Calculated properties

compound; space group; method; remark; total spin moment per formula unit [μB]
BiAuK₂; Cmcm; rev-vdW-DF2; -; 0.00
C₃S₂Cl₄; P1̄; vdW-DF2; -; 0.00
NiCdGe₂O₆; C2/c; r2SCAN+U; -; 0.00
fluorite-type chromium(IV) oxide; Fm3̄m; DFT (PBEsol); another spin order may be lower; 2.00
Cs3VTe4; Cmc21; r2SCAN+rVV10; -; 0.00
BiCaKCl₆; P3̄1c; HSEsol; -; 0.00
TiCa₄Ge₃N₈; P4̄; r2SCAN meta-GGA; -; 0.00
BiCsO₂; C2/c; DFT (PBE); -; 0.00
CoSm₂La; Pnma; r2SCAN meta-GGA; 4f moments left out; 0.30
B2 MgY; Pm3̄m; r2SCAN meta-GGA; -; 0.00
Cu₂LaNaF₈; I422; r2SCAN meta-GGA; -; 0.00
RbMoO₅PCl; P4/nmm; r2SCAN+U; -; 0.00
InGeTe₂; R3̄m; r2SCAN meta-GGA; -; 0.00
TiTaHf₂O₈; C222; r2SCAN meta-GGA; another spin order may be lower; 1.00
IrMnLa₂N₄; P2₁/c; r2SCAN meta-GGA; -; 0.00
Ir₂LaSiAs; P4/nmm; r2SCAN meta-GGA; -; 0.00
PbCo₆Y₁₂; Im3̄; r2SCAN meta-GGA; -; 0.52
Bi₂ZrCa; P3̄m1; r2SCAN+rVV10; -; 0.00
Ti₂MgCaO₆; R3̄; r2SCAN meta-GGA; -; 0.00
Ni₄PtCoFe₆; Amm2; r2SCAN meta-GGA; another spin order may be lower; 22.54
NiRe2O8; P-3m1; RS-DDH; -; 2.00
CsCl-type cobalt monosilicide; -; SCAN; -; 0.90
hexagonal MnNiGa; P63/mmc; r2SCAN meta-GGA; -; 4.0
Cr₂AlCuSe₆; R3; DFT (PBEsol); another spin order may be lower; 4.61